Compound, Symmetry, Case, Theory, Result
Y₈Pd₂Au, C2/m, -, r2SCAN, elastic constant (C46) 1.1 GPa
alpha-BaZr(PO4)2, C2/m, holes, r²SCAN + spin-orbit coupling, Seebeck coefficient at 900 K (doping 1e+18 per cm³) 835 μV/K; Seebeck coefficient at 900 K (doping 1e+19 per cm³) 637 μV/K; Seebeck coefficient at 900 K (doping 1e+20 per cm³) 438 μV/K; Seebeck coefficient at 900 K (doping 1e+21 per cm³) 243 μV/K
Fm-3m LaSb(100) on P63/mmc Cr2AlC(0001), -, -, r²SCAN+rVV10, work of separation 2.53 J/m²; shortest distance across 2.61 Å; contact potential -0.906 eV
Y2CTe, R-3m, -, r2SCAN, formation energy -1.1 eV per atom
AgCrF₆, P1̄, at 300 K, r²SCAN+U, lattice thermal conductivity (a) 3.5 W/(m K); lattice thermal conductivity (b) 2.5 W/(m K); lattice thermal conductivity (c) 4.1 W/(m K)
C₁₆H₂₈N₂O₄, P1̄, -, r²SCAN+rVV10 shifted to the HSE06 gap, refractive index at 589 nm (at 51° from a) 1.57; refractive index at 589 nm (at 37° from b) 1.70; refractive index at 589 nm (at 29° from c) 1.74
Fr₄Na₄Te₃Se, I4mm, +2% uniaxial strain along [110], HISS, volume 40 Å³ per atom
V₂NiSi₂, C2/m, -, HSE03, computed band gap 0.0 eV